Within r2SCAN, Al1 Mo1 Ni1 Ta1 (No. 216) is found to have a volume per atom of 14.7 Å3/atom.
beta-CdP₂(001) (No. 96) (terminated by Cd over P) was studied in r2SCAN, where its shift of the outer Cd atoms toward the vacuum, relative to the slab midplane equals -0.41 Å.
Ba3Sc2O6 (I4/mmm) (at 300 K) was studied in r2SCAN, where its phonon thermal conductivity along the a axis equals 5.0 W/m·K, its lattice contribution to the b-axis thermal conductivity equals 5.0 W/m·K and its lattice thermal conductivity κ_l in the c direction equals 3.3 W/m·K.
Cs2 I4 S1 (No. 139) was studied in r2SCAN, where its lowest zone-center optical phonon frequency (negative if imaginary) equals 15.56 1/cm.
Within PBEsol, Al4 Cu3 Ga4 Ni1 (No. 215) (wavelength: 633, thickness: 10) is found to have a smallest eigenvalue of the plasma frequency tensor of 7.91 eV, a second-largest principal plasma energy ħω_p as a fraction of the largest of 1, an optical reflectance for 633 nm light of 40 %, a plasmonic FOM (−Re ε/Im ε) at 633 nm of 0.00, a lightness in CIE L*a*b* colour space of 75 and an a* value of -4.
Mo1 Ta1 V1 W1 (No. 216) was studied in r2SCAN, where its reflectivity (450 nm) equals 55 %, its reflectivity (550 nm) equals 56 %, its reflectivity (633 nm) equals 54 % and its reflectivity (650 nm) equals 54 %.
Ir1 Mg1 Nb1 Zn1 (No. 216) was studied in optB88-vdW, where its lowest zone-center optical phonon frequency (negative if imaginary) equals 111.1 1/cm.
Within MGGAC, Zr8SiC3 (R-3m) (at 12 GPa) is found to have a density of states within about 0.4 eV of the Fermi energy of 0.495 states/eV per atom.
F9 Hg2 Li1 Rb3 (No. 164) was studied in r2SCAN, where its maximum ρλ over the transport axes equals 308 ×10⁻¹⁶ Ω m² and its current spin polarization equals -100 %.
Within HSE06+SOC, mobile holes (h⁺) in Cd1 Mg1 Se4 Zn2 (No. 121) is found to have a maximum power factor divided by relaxation time at 600 K with a Seebeck coefficient magnitude of at least 100 μV/K of 25 ×10¹⁰ W/(m K² s).
A vacant Zn site (VZn) in Hg1 Mg2 S4 Zn1 (No. 121) was studied in r2SCAN with HSE06 band edges (remark: further charges may be stable), where its transition level ε(+2/0) measured from the VBM equals 0.85 eV, its transition level ε(+2/0) measured down from the CBM equals 1.94 eV, its transition level ε(0/−1) measured from the VBM equals 1.40 eV, its transition level ε(0/−1) measured down from the CBM equals 1.39 eV, its transition level ε(−1/−2) measured from the VBM equals 1.46 eV and its transition level ε(−1/−2) measured down from the CBM equals 1.33 eV.
RbUCl4 (C2/c) was studied in r2SCAN+U, where its hole effective mass along the c axis equals 0.18 m₀, its m_h* normal to the bc plane equals 12 m₀ and its effective hole mass parallel to b equals 19 m₀.
Tl4SnTe3 (I4/mcm) was studied in r2SCAN+rVV10, where its Tl 6s orbital occupancy per atom equals 1.8, its centre of gravity of the occupied Tl 6s states with respect to the top of the valence band equals -5.34 eV, its Tl 6p orbital occupancy per atom equals 1.2, its Sn 5s orbital occupancy per atom equals 1.9, its centre of gravity of the occupied Sn 5s states with respect to the top of the valence band equals -6.26 eV and its Sn 5p orbital occupancy per atom equals 1.8.
Within r2SCAN+rVV10 with HSE06 band edges, a Fe substitutional on Ge (FeGe) in Ge1 In1 La1 S4 (No. 4) (under the most favorable growth conditions for the defect) is found to have an E_f(q = +2, E_F = E_VBM) of 0.83 eV, an E_f(q = +1, E_F = E_VBM) of 0.76 eV, an E_f(q = 0, E_F = E_VBM) of 1.07 eV, an E_f(q = -1, E_F = E_VBM) of 1.50 eV, an E_f(q = -2, E_F = E_VBM) of 3.05 eV and an E_f(q = -3, E_F = E_VBM) of 5.28 eV.
C1 Ru1 Sn1 Y2 (No. 123) was studied in r2SCAN, where its DOS(E_F) equals 0.44 per eV per atom.
Within r2SCAN and r2SCAN+rVV10, Ge1 Te4 Ti1 (No. 36) is found to have an optical dielectric constant of 16.9, an ionic permittivity of 3.81, a refractive index of 4.11, a linear birefringence of 0.976, a sub-bandgap reflectance of 0.371 and an electronic contribution to the polarizability of 34.1 Å³ per formula unit.
B and Co on each other's sites in ScCoB4 (Pbam) (charge: 0) was studied in r2SCAN, where its energy required to interchange two atoms on nearby lattice sites equals 3.90 eV.
Ba1 O5 Tm2 Zn1 (No. 62) was studied in r2SCAN, where its modulus of rigidity equals 74.9 GPa, its Young's modulus E equals 192 GPa, its Poisson ratio equals 0.28, its crystal density equals 8.62 g cm⁻³, its bulk modulus equals 147 GPa and its universal elastic anisotropy (A_U) equals 0.65.
Within BEEF-vdW, 3R-TaS₂ (No. 160) is found to have a density of states within about 0.2 eV of the Fermi energy of 0.809 states/eV per atom and a Fermi velocity averaged over the Fermi surface of 2.465 10⁵ m/s.
Within r2SCAN, Re3 S6 Tl2 (No. 15) is found to have a bulk modulus B of 42 GPa.
Within r2SCAN+rVV10, Zr2TeS3 (C2/m) (at 300 K) is found to have a median group velocity of heat-carrying phonons along the direction of lowest thermal conductivity of 1.3 km s⁻¹ and a median relaxation time τ of the heat carriers in the most thermally resistive direction of 44 ps.
Br1 Cl2 Cr1 Tl1 (No. 123) was studied in r2SCAN+U+rVV10, where its volume per atom equals 25.3 Å3/atom.
Within r2SCAN, a random substitutional alloy of Cu₂Zn₀.₅Mn₀.₅SiSe₄ (No. 31) is found to have a ⟨d_NN(Zn–Se)⟩ of 2.48 Å and a ⟨d_NN(Mn–Se)⟩ of 2.54 Å.
As1 Cr1 O6 Sr1 (No. 149) was studied in r2SCAN+U, where its effective mass of electrons in the (001) plane equals 5.5 m₀ and its electron effective mass along c equals 5.9 m₀.